Task: estimate the rev-vdW-DF2 result for Mo2VWS8 in P-6m2, no. 187.
Answer: unit cell volume (12 atoms) 212.2 Å³